Si2Se [Cmcm] by r2SCAN+rVV10 => cell volume V (12 atoms) 274.1 Å³
InAl2GaBAs5 [Cm] by r2SCAN+SOC => unit cell volume (20 atoms) 435.6 Å³
TaZn3 [P63/mmc] by PET-MAD-S 1.6 (machine-learned potential) => unit cell volume 235.4 Å³, number of atoms in the cell 16, volume per atom 14.71 Å³
AlPS3 [C2/m] by r2SCAN+D3(BJ) => cell volume (20 atoms) 443.3 Å³, volume per atom 22.17 Å³
LaMn5P3 [Cmcm] by PBE => volume of the unit cell (Z = 4) 508.0 Å³, volume per atom 14.11 Å³
Ca2Ni2GaC [Immm] by r2SCAN => cell volume V (12 atoms) 213.5 Å³, volume per atom 17.79 Å³
YHfPdCu [F-43m] by MS1 => unit-cell volume (16 atoms) 304.9 Å³, volume per atom 19.06 Å³
beta-FeMoO4 by r2SCAN+U+rVV10 => volume of the unit cell (48 atoms) 653.3 Å³
Rb2InHCl6 [Cm] by r2SCAN+rVV10 => unit cell volume (Z = 2) 534.2 Å³, volume per atom 26.71 Å³
PtTi [R-3m] by EAM (force field) => cell volume V (hexagonal axes) 96.05 Å³, number of formula units Z 3
ZrS2 [Cmc21] by rVV10 => unit-cell volume 280.3 Å³, number of formula units Z 4, volume per atom 23.35 Å³
NdLa [R-3m] by MACE-MPA-0 (machine-learned potential) => unit cell volume (hexagonal axes) 217.4 Å³, number of formula units Z 3, volume per atom 36.23 Å³